First-principles data

## SrYCuTe3 (space group No. 11)
r2SCAN+rVV10 results
11 component of the elastic stiffness tensor in Voigt notation: 54.4 GPa
12 component of the elastic stiffness tensor in Voigt notation: 28.4 GPa
13 component of the elastic stiffness tensor in Voigt notation: 33.5 GPa
22 component of the elastic stiffness tensor in Voigt notation: 92.0 GPa
23 component of the elastic stiffness tensor in Voigt notation: 21.2 GPa
33 component of the elastic stiffness tensor in Voigt notation: 63.8 GPa

## Au3SnBi (space group No. 14)
r²SCAN results
NN Au–Sn separation: 2.73 angstrom
Au–Au nearest-neighbor distance: 2.83 angstrom
NN Au–Bi separation: 2.94 angstrom

## CaPdZnGa2 (space group No. 119)
GGA-PBEsol results
lowest Γ-point phonon frequency excluding acoustic modes (imaginary reported as negative): 57.56 cm^-1
300 K lattice-scattering resistivity in the basal plane: 18.46 uOhm cm
phonon resistivity ρph parallel to c at T = 300 K: 18.08 uOhm cm
total EPC strength λ: 0.593
electronic mean free path ℓ at 300 K: 5.636 nm

## Tl2TiSb2Se6 (space group No. 12)
r2SCAN + spin-orbit coupling results
spin-orbit-induced spin splitting in the valence band: 0.00 meV
k-linear spin-splitting coefficient of the valence band: 0.00 eV Å
spin-orbit-induced spin splitting in the conduction band: 0.00 meV
conduction-band spin-splitting constant α: 0.00 eV Å